Simulation summary

r2SCAN gives ZrRh₅P [P4/mmm, tetragonal] a nearest neighbours (Rh–P) of 2.38 Å and a nearest neighbours (Zr–Rh) of 2.76 Å. r²SCAN+rVV10 predicts that Sr₅Sb₄ [Cmce, orthorhombic] has a nearest neighbours (Sb–Sb) of 2.89 Å and a nearest neighbours (Sr–Sb) of 3.31 Å.